HfMg₂GeO₆ (R3), R3 order with 23% unlike pairs / MACE-MPA-0 (machine-learned potential) / energy per atom referenced to the R3-ordered phase with 46% unlike pairs 60.22 meV/atom